{"formula": "In2PSb as modeled", "xc": "DFT-PBEsol", "energy above the parent binary compounds [meV per atom]": 49.7}